[HSE06 hybrid DFT] CoGaLa3S7 (P6_3, no. 173): theoretical least direct gap = 2.85 eV
[DFT (PBEsol)] MgPb2S2Se (I4/mmm, no. 139): theoretical band gap = 0.89 eV